DFT results

Co3Ga (I4/mmm, No. 139) was studied in r²SCAN, where its log-log slope of magnetic moment versus volume equals 0.56 and its bulk modulus B equals 173 GPa.
Ti5VPd4 (P4/mmm, No. 123) was studied in r²SCAN, where its hyperbolic window width equals 0.00 eV and its average interband contribution to Im(ε) in the 800–2500 nm range equals 51.